With r²SCAN, we obtain for Ag₃Ga (P6̄m2) an Ag 4d PDOS per atom integrated over occupied states of 9.8, a band center ε_4d − EF of occupied Ag states of -4.95 eV, a Ga 4s PDOS per atom integrated over occupied states of 1.3, a band center ε_4s − EF of occupied Ga states of -6.12 eV, a Ga 4p PDOS per atom integrated over occupied states of 2.3 and a band center ε_4p − EF of occupied Ga states of -4.08 eV.

Calculations on Cl₆CoMoRb (C2) with r2SCAN+U+rVV10 yield a Cl 3p PDOS per atom integrated over occupied states of 5.5 and a barycentre of the filled part of the Cl 3p band referenced to the valence band edge Ev of -2.39 eV.

Calculations on NiAuSe2 (R-3m) with r²SCAN yield a Ni 3d PDOS per atom integrated over occupied states of 8.6, a band center ε_3d − EF of occupied Ni states of -2.63 eV, an Au 5d PDOS per atom integrated over occupied states of 9.6, a band center ε_5d − EF of occupied Au states of -3.35 eV, a Se 4p PDOS per atom integrated over occupied states of 4.5 and a band center ε_4p − EF of occupied Se states of -3.72 eV.

Calculations on B₂Nb₅Sn (I4/mcm) with r²SCAN yield a B 2p PDOS per atom integrated over occupied states of 2.5 and a band center ε_2p − EF of occupied B states of -3.10 eV.

Calculations on Al₃La₂Zn (P6₃/mmc) with r²SCAN yield a La 5d PDOS per atom integrated over occupied states of 2.5, a band center ε_5d − EF of occupied La states of -2.04 eV, a La 4f PDOS per atom integrated over occupied states of 0.2, a band center ε_4f − EF of occupied La states of -1.36 eV, a Zn 3d PDOS per atom integrated over occupied states of 9.9 and a band center ε_3d − EF of occupied Zn states of -7.40 eV.

With r²SCAN, we obtain for Be₂H₈LiNa₃ (P3̄m1) a H 1s PDOS per atom integrated over occupied states of 1.2 and a barycentre of the filled part of the H 1s band referenced to the valence band edge Ev of -1.87 eV.

With r²SCAN, we obtain for SmPdCd (P-62m) a Sm 5d PDOS per atom integrated over occupied states of 2.3, a band center ε_5d − EF of occupied Sm states of -2.13 eV, a Pd 4d PDOS per atom integrated over occupied states of 9.4, a band center ε_4d − EF of occupied Pd states of -3.23 eV, a Cd 4d PDOS per atom integrated over occupied states of 9.9 and a band center ε_4d − EF of occupied Cd states of -9.03 eV.

With r²SCAN, we obtain for Y₅Zn₆Zr (Cmmm) an Y 4d PDOS per atom integrated over occupied states of 2.5, a band center ε_4d − EF of occupied Y states of -1.75 eV, a Zr 4d PDOS per atom integrated over occupied states of 3.4, a band center ε_4d − EF of occupied Zr states of -1.45 eV, a Zn 3d PDOS per atom integrated over occupied states of 9.9 and a band center ε_3d − EF of occupied Zn states of -7.19 eV.

With r²SCAN, we obtain for CeGeTi (I4/mmm) a Ge 4s PDOS per atom integrated over occupied states of 1.4, a band center ε_4s − EF of occupied Ge states of -8.31 eV, a Ge 4p PDOS per atom integrated over occupied states of 3.1 and a band center ε_4p − EF of occupied Ge states of -2.12 eV.

Calculations on Zr2Rh3Al9 (C2/c) with r²SCAN yield a Zr 4d PDOS per atom integrated over occupied states of 3.2, a band center ε_4d − EF of occupied Zr states of -2.55 eV, a Rh 4d PDOS per atom integrated over occupied states of 8.5, a band center ε_4d − EF of occupied Rh states of -3.74 eV, an Al 3p PDOS per atom integrated over occupied states of 2.1 and a band center ε_3p − EF of occupied Al states of -4.13 eV.

With r²SCAN, we obtain for CoGa₃Hf₃ (C2/m) a Hf 5d PDOS per atom integrated over occupied states of 3.0, a band center ε_5d − EF of occupied Hf states of -2.03 eV, a Co 3d PDOS per atom integrated over occupied states of 7.8, a band center ε_3d − EF of occupied Co states of -1.89 eV, a Ga 4s PDOS per atom integrated over occupied states of 1.1 and a band center ε_4s − EF of occupied Ga states of -6.95 eV.

Calculations on C₃H₅CdNO₂S (P2₁2₁2₁) with r2SCAN+rVV10 yield a N 2p PDOS per atom integrated over occupied states of 4.0, a barycentre of the filled part of the N 2p band referenced to the valence band edge Ev of -5.45 eV, a H 1s PDOS per atom integrated over occupied states of 0.6, a barycentre of the filled part of the H 1s band referenced to the valence band edge Ev of -6.10 eV, a Cd 4d PDOS per atom integrated over occupied states of 10 and a barycentre of the filled part of the Cd 4d band referenced to the valence band edge Ev of -7.10 eV.

Calculations on Cu₃Ga₂La₃ (Cmcm) with r²SCAN yield a Ga 4s PDOS per atom integrated over occupied states of 1.2, a band center ε_4s − EF of occupied Ga states of -6.24 eV, a Ga 4p PDOS per atom integrated over occupied states of 2.4 and a band center ε_4p − EF of occupied Ga states of -1.95 eV.

With r²SCAN, we obtain for CuIn₂Ni₃Zr₂ (P3m1) a Zr 4d PDOS per atom integrated over occupied states of 3.1, a band center ε_4d − EF of occupied Zr states of -2.30 eV, a Ni 3d PDOS per atom integrated over occupied states of 8.8, a band center ε_3d − EF of occupied Ni states of -1.93 eV, a Cu 3d PDOS per atom integrated over occupied states of 9.7 and a band center ε_3d − EF of occupied Cu states of -3.47 eV.

With r2SCAN+rVV10, we obtain for GaPS₃Te (P1) a Ga 4s PDOS per atom integrated over occupied states of 1.0, a barycentre of the filled part of the Ga 4s band referenced to the valence band edge Ev of -7.69 eV, a Ga 4p PDOS per atom integrated over occupied states of 1.8, a P 3p PDOS per atom integrated over occupied states of 2.9, a Te 5s PDOS per atom integrated over occupied states of 1.8 and a barycentre of the filled part of the Te 5s band referenced to the valence band edge Ev of -10.34 eV.

With r2SCAN+rVV10, we obtain for Fr2AuBr (R-3m) an Au 5d PDOS per atom integrated over occupied states of 10, a barycentre of the filled part of the Au 5d band referenced to the valence band edge Ev of -1.20 eV, a Br 4p PDOS per atom integrated over occupied states of 5.8 and a barycentre of the filled part of the Br 4p band referenced to the valence band edge Ev of -1.45 eV.